{"formula": "ScNbS2Se2", "sg": "C2/m", "case": "sheet, 2 layers", "xc": "PBE+D3(BJ)", "work function [eV]": 5.76}
{"formula": "Ta2NbC3", "sg": "I4/mmm", "case": "(001) surface, 20.0 Å film", "xc": "DFT (PBE)", "work function [eV]": 3.73}
{"formula": "NbSSe", "case": "sheet", "xc": "DFT (PBE)", "remark": "doubtful", "work function [eV]": 5.63}
{"formula": "AuGa", "case": "(001) film, ~9 Å thick, outermost Ga replaced by In", "xc": "DFT (PBEsol)", "remark": "doubtful", "work function [eV]": 4.21}
{"formula": "FeB-type TiSi", "sg": "Pnma", "case": "(100) surface, 16.1 Å film", "xc": "DFT (PBEsol)", "work function [eV]": 2.97}
{"formula": "PrNi2Si2(105)", "sg": "I4/mmm, tetragonal", "case": "non-spin-polarized", "xc": "r2SCAN meta-GGA", "work function [eV]": 3.63}
{"formula": "TaTiC2(110)", "sg": "P4/mmm, tetragonal", "case": "d_slab = 6.6 Å", "xc": "AM05", "work function [eV]": 3.48}
{"formula": "La (lanthanum)", "sg": "P6/mmm, hexagonal", "case": "(10-11) facet", "xc": "DFT (PBE)", "work function [eV]": 2.93, "observed": "La (phase not stated): work function = 3.3 eV (thermionic)"}